Calculated properties

When CuGeSbTe [R3m] is calculated with HSE06 hybrid DFT, the unit-cell volume (hexagonal axes, Z = 3) is 328.0 Å³.

We ran AM05 on HgSb₂ [P3̄m1] and found that its cell volume (3 atoms) is 82.91 Å³.

We ran HSE06 hybrid DFT on InB4PSb4 [I-4] and found that its unit cell volume is 376.4 Å³, its number of formula units Z is 2 and its volume per atom is 18.82 Å³.

We ran r2SCAN meta-GGA on Ba₂NiGe₂ [Cmmm] and found that its unit-cell volume is 266.6 Å³ and its number of atoms in the cell is 10.

When In3GaAs4 [R-3m] is calculated with r2SCAN meta-GGA, the volume of the conventional unit cell (hexagonal axes) is 527.7 Å³ and the number of formula units Z is 3.

When Zn₂SbI [P3m1] is calculated with PBE+D3(BJ), the volume of the unit cell (Z = 1) is 123.5 Å³.

When TiWSi₄ [F222] is calculated with PW91, the unit cell volume (Z = 4) is 336.4 Å³ and the volume per atom is 14.02 Å³.

We ran r2SCAN+rVV10 on Ni₂In₃ [P3̄m1] and found that its cell volume (Z = 1) is 86.76 Å³.

We ran DFT (PBE) on Pt₃In₂ [P6₃/mmc] and found that its cell volume V is 387.4 Å³ and its number of atoms in the cell is 20.

We ran DFT (PBEsol) on MgB₂C₂ [Pnnm] and found that its conventional cell volume (10 atoms) is 91.56 Å³.

We ran DFT (PBEsol) on Ge₂Sb₂Te₅ [Cm] and found that its unit cell volume (18 atoms) is 534.5 Å³.

We ran DFT (PBEsol) on Zn4STe3 [I-42m] and found that its cell volume V is 407.5 Å³, its number of formula units Z is 2 and its volume per atom is 25.47 Å³.

We ran rev-vdW-DF2 on ZrSiTe [P4/nmm] and found that its unit cell volume is 130.6 Å³ and its number of formula units Z is 2.

We ran r2SCAN meta-GGA on ScHf₂B₆ [P6/mmm] and found that its conventional cell volume (9 atoms) is 89.19 Å³ and its volume per atom is 9.910 Å³.

When AlIn₃N₄ [P4̄3m] is calculated with DFT (PBEsol), the unit cell volume is 112.5 Å³ and the number of atoms in the cell is 8.

When Fe₃O₄ [C2/m] is calculated with r2SCAN+U, the conventional cell volume is 606.5 Å³ and the number of atoms in the cell is 56.

When Ca₂Ga₂SiO₆(OH)₂ [I4̄2m] is calculated with r2SCAN meta-GGA, the volume of the unit cell (Z = 4) is 711.6 Å³.

We ran r2SCAN meta-GGA on BePbPAs [I212121] and found that its conventional cell volume (16 atoms) is 353.8 Å³ and its volume per atom is 22.11 Å³.

When Ca3V2O8 [C2/m] is calculated with r2SCAN meta-GGA, the cell volume (26 atoms) is 336.2 Å³.

We ran BEEF-vdW on FeSn₂ [I4/mcm] (remark: not the ground state) and found that its cell volume V (Z = 4) is 234.8 Å³ and its volume per atom is 19.57 Å³.

We ran DFT (PBE) on Ru4PtCu4Al3 [Cm] and found that its conventional cell volume is 324.8 Å³, its number of formula units Z is 2 and its volume per atom is 13.53 Å³.

We ran HSE06 hybrid DFT on Ag₃TaS₄ [P4̄3m] and found that its volume of the unit cell (Z = 1) is 232.8 Å³.

When Ho3Tl4 [R-3] is calculated with r2SCAN meta-GGA, the unit cell volume (hexagonal axes, 42 atoms) is 1105 Å³.

We ran DFT (PBEsol) on Sr2BiTaO6 [Fm-3m] and found that its unit cell volume is 612.5 Å³ and its number of formula units Z is 4.